Task: estimate the r2SCAN+U result for Sr3FeRhO7 (space group I4mm).
Answer: Drude plasma energy ħΩ_p 2.45 eV, Fermi velocity vF (rms) 3.79 ×10⁵ m/s, resistivity–mean free path product (ρλ) 32.6 ×10⁻¹⁶ Ω m², min. plasma freq. 0.04 eV, ωp,max 3.00 eV and product of resistivity and electron mean free path along the most favourable axis 21.7 ×10⁻¹⁶ Ω m²

Task: estimate the r2SCAN result for intermetallic Y2ZnAl3 (space group Fmmm, #69).
Answer: Drude plasma energy ħΩ_p 4.17 eV, Fermi velocity vF (rms) 5.67 ×10⁵ m/s, resistivity–mean free path product (ρλ) 17.1 ×10⁻¹⁶ Ω m², min. plasma freq. 4.02 eV, ωp,max 4.41 eV and product of resistivity and electron mean free path along the most favourable axis 15.5 ×10⁻¹⁶ Ω m²

Task: estimate the r2SCAN result for intermetallic CaIr2In3 (space group Cmcm, #63).
Answer: Drude plasma energy ħΩ_p 3.63 eV, Fermi velocity vF (rms) 4.61 ×10⁵ m/s, resistivity–mean free path product (ρλ) 19.7 ×10⁻¹⁶ Ω m², min. plasma freq. 3.16 eV, ωp,max 4.04 eV and product of resistivity and electron mean free path along the most favourable axis 16.5 ×10⁻¹⁶ Ω m²

Q: What does r2SCAN give for intermetallic BaCu2Sn2 (space group I4/mmm, #139)?
A: The Drude plasma energy ħΩ_p is 5.13 eV, the Fermi velocity vF (rms) is 7.97 ×10⁵ m/s, the resistivity–mean free path product (ρλ) is 15.4 ×10⁻¹⁶ Ω m², the min. plasma freq. is 4.95 eV, the ωp,max is 5.47 eV and the product of resistivity and electron mean free path along the most favourable axis is 15.0 ×10⁻¹⁶ Ω m².

Task: estimate the r2SCAN result for Nb4BTe5 (space group C2/m, #12).
Answer: Drude plasma energy ħΩ_p 2.18 eV, Fermi velocity vF (rms) 3.85 ×10⁵ m/s, resistivity–mean free path product (ρλ) 42.5 ×10⁻¹⁶ Ω m², min. plasma freq. 0.98 eV, ωp,max 3.38 eV and product of resistivity and electron mean free path along the most favourable axis 19.1 ×10⁻¹⁶ Ω m²

Task: estimate the r2SCAN result for intermetallic Sc5MgIn2 (space group Amm2, #38).
Answer: Drude plasma energy ħΩ_p 2.11 eV, Fermi velocity vF (rms) 2.35 ×10⁵ m/s, resistivity–mean free path product (ρλ) 29.2 ×10⁻¹⁶ Ω m², min. plasma freq. 1.75 eV, ωp,max 2.30 eV and product of resistivity and electron mean free path along the most favourable axis 25.7 ×10⁻¹⁶ Ω m²

Task: estimate the r2SCAN+rVV10 result for Ag3RuBr7 (silver ruthenium bromide) (space group Cm, #8).
Answer: Drude plasma energy ħΩ_p 0.26 eV, Fermi velocity vF (rms) 1.06 ×10⁵ m/s, resistivity–mean free path product (ρλ) 871 ×10⁻¹⁶ Ω m², min. plasma freq. 0.16 eV, ωp,max 0.31 eV and product of resistivity and electron mean free path along the most favourable axis 677 ×10⁻¹⁶ Ω m²

Task: estimate the r2SCAN result for intermetallic LaAg5 (space group P6/mmm, #191).
Answer: Drude plasma energy ħΩ_p 4.75 eV, Fermi velocity vF (rms) 6.23 ×10⁵ m/s, resistivity–mean free path product (ρλ) 14.5 ×10⁻¹⁶ Ω m², min. plasma freq. 3.66 eV, ωp,max 6.41 eV and product of resistivity and electron mean free path along the most favourable axis 8.55 ×10⁻¹⁶ Ω m²

Q: What does r2SCAN give for intermetallic Pd14PtCu (space group Amm2, #38)?
A: The Drude plasma energy ħΩ_p is 4.71 eV, the Fermi velocity vF (rms) is 3.23 ×10⁵ m/s, the resistivity–mean free path product (ρλ) is 9.14 ×10⁻¹⁶ Ω m², the min. plasma freq. is 4.19 eV, the ωp,max is 5.02 eV and the product of resistivity and electron mean free path along the most favourable axis is 8.36 ×10⁻¹⁶ Ω m².

Q: What does r2SCAN give for intermetallic HfRuIrGa (space group F-43m, #216)?
A: The Drude plasma energy ħΩ_p is 1.11 eV, the Fermi velocity vF (rms) is 3.72 ×10⁵ m/s and the resistivity–mean free path product (ρλ) is 177 ×10⁻¹⁶ Ω m².

Q: What does r2SCAN give for Ti6PtSb (titanium platinum antimonide) (space group Pm-3, #200)?
A: The Drude plasma energy ħΩ_p is 2.11 eV, the Fermi velocity vF (rms) is 1.97 ×10⁵ m/s and the resistivity–mean free path product (ρλ) is 23.9 ×10⁻¹⁶ Ω m².

Q: What does r2SCAN give for intermetallic Sc4AgInAl2 (space group R-3m, #166)?
A: The Drude plasma energy ħΩ_p is 2.80 eV, the Fermi velocity vF (rms) is 2.85 ×10⁵ m/s, the resistivity–mean free path product (ρλ) is 20.4 ×10⁻¹⁶ Ω m², the min. plasma freq. is 2.78 eV, the ωp,max is 2.82 eV and the product of resistivity and electron mean free path along the most favourable axis is 20.2 ×10⁻¹⁶ Ω m².

Q: What does r2SCAN+rVV10 give for La4SnTe3 (lanthanum tin telluride) (space group I4/mmm, #139)?
A: The Drude plasma energy ħΩ_p is 3.48 eV, the Fermi velocity vF (rms) is 5.91 ×10⁵ m/s, the resistivity–mean free path product (ρλ) is 24.7 ×10⁻¹⁶ Ω m², the min. plasma freq. is 3.27 eV, the ωp,max is 3.58 eV and the product of resistivity and electron mean free path along the most favourable axis is 23.6 ×10⁻¹⁶ Ω m².

Q: What does r2SCAN give for La2Pd5Ga (space group I4mm)?
A: The Drude plasma energy ħΩ_p is 2.85 eV, the Fermi velocity vF (rms) is 4.94 ×10⁵ m/s, the resistivity–mean free path product (ρλ) is 31.8 ×10⁻¹⁶ Ω m², the min. plasma freq. is 2.36 eV, the ωp,max is 3.63 eV and the product of resistivity and electron mean free path along the most favourable axis is 20.9 ×10⁻¹⁶ Ω m².

Q: What does r2SCAN give for B2 TiRu (space group Pm-3m)?
A: The Drude plasma energy ħΩ_p is 4.75 eV, the Fermi velocity vF (rms) is 7.41 ×10⁵ m/s and the resistivity–mean free path product (ρλ) is 16.4 ×10⁻¹⁶ Ω m².

Task: estimate the r2SCAN result for SmAuGe (space group P63mc).
Answer: Drude plasma energy ħΩ_p 1.61 eV, Fermi velocity vF (rms) 2.92 ×10⁵ m/s, resistivity–mean free path product (ρλ) 80.1 ×10⁻¹⁶ Ω m², min. plasma freq. 1.14 eV, ωp,max 1.80 eV and product of resistivity and electron mean free path along the most favourable axis 67.5 ×10⁻¹⁶ Ω m²

Task: estimate the r2SCAN result for intermetallic Ti8Mo2Rh (space group C2/m, #12).
Answer: Drude plasma energy ħΩ_p 2.97 eV, Fermi velocity vF (rms) 2.36 ×10⁵ m/s, resistivity–mean free path product (ρλ) 14.7 ×10⁻¹⁶ Ω m², min. plasma freq. 2.69 eV, ωp,max 3.11 eV and product of resistivity and electron mean free path along the most favourable axis 13.1 ×10⁻¹⁶ Ω m²

Q: What does r2SCAN+rVV10 give for AgSn3Te4 (silver tin telluride) (space group I4/mmm, #139)?
A: The Drude plasma energy ħΩ_p is 3.67 eV, the Fermi velocity vF (rms) is 6.15 ×10⁵ m/s, the resistivity–mean free path product (ρλ) is 23.2 ×10⁻¹⁶ Ω m², the min. plasma freq. is 3.57 eV, the ωp,max is 3.72 eV and the product of resistivity and electron mean free path along the most favourable axis is 23.0 ×10⁻¹⁶ Ω m².

Q: What does r2SCAN give for intermetallic Ba2RhGa2 (space group C2/m, #12)?
A: The Drude plasma energy ħΩ_p is 2.67 eV, the Fermi velocity vF (rms) is 3.60 ×10⁵ m/s, the resistivity–mean free path product (ρλ) is 26.1 ×10⁻¹⁶ Ω m², the min. plasma freq. is 1.71 eV, the ωp,max is 3.63 eV and the product of resistivity and electron mean free path along the most favourable axis is 14.3 ×10⁻¹⁶ Ω m².

Q: What does r2SCAN give for rock salt ytterbium monosulfide (space group Fm-3m, #225)?
A: The Drude plasma energy ħΩ_p is 1.32 eV, the Fermi velocity vF (rms) is 1.76 ×10⁵ m/s and the resistivity–mean free path product (ρλ) is 63.2 ×10⁻¹⁶ Ω m².

Q: What does r2SCAN give for ordered Ba0.25Ca0.75Zn (space group P4/mmm, #123)?
A: The Drude plasma energy ħΩ_p is 4.36 eV, the Fermi velocity vF (rms) is 5.30 ×10⁵ m/s, the resistivity–mean free path product (ρλ) is 14.7 ×10⁻¹⁶ Ω m², the min. plasma freq. is 4.24 eV, the ωp,max is 4.43 eV and the product of resistivity and electron mean free path along the most favourable axis is 14.2 ×10⁻¹⁶ Ω m².

Task: estimate the r2SCAN result for La2Ni3ZnGe4 (space group P-4m2).
Answer: Drude plasma energy ħΩ_p 4.41 eV, Fermi velocity vF (rms) 5.47 ×10⁵ m/s, resistivity–mean free path product (ρλ) 14.4 ×10⁻¹⁶ Ω m², min. plasma freq. 3.07 eV, ωp,max 4.95 eV and product of resistivity and electron mean free path along the most favourable axis 11.4 ×10⁻¹⁶ Ω m²

Q: What does r2SCAN give for intermetallic ZrTi2Nb2 (space group P2/c, #13)?
A: The Drude plasma energy ħΩ_p is 2.57 eV, the Fermi velocity vF (rms) is 1.93 ×10⁵ m/s, the resistivity–mean free path product (ρλ) is 15.6 ×10⁻¹⁶ Ω m², the min. plasma freq. is 2.16 eV, the ωp,max is 2.82 eV and the product of resistivity and electron mean free path along the most favourable axis is 13.3 ×10⁻¹⁶ Ω m².

Task: estimate the r2SCAN result for Nb4SnC2Se (space group P-6m2, #187).
Answer: Drude plasma energy ħΩ_p 4.81 eV, Fermi velocity vF (rms) 5.98 ×10⁵ m/s, resistivity–mean free path product (ρλ) 14.2 ×10⁻¹⁶ Ω m², min. plasma freq. 3.41 eV, ωp,max 5.37 eV and product of resistivity and electron mean free path along the most favourable axis 11.1 ×10⁻¹⁶ Ω m²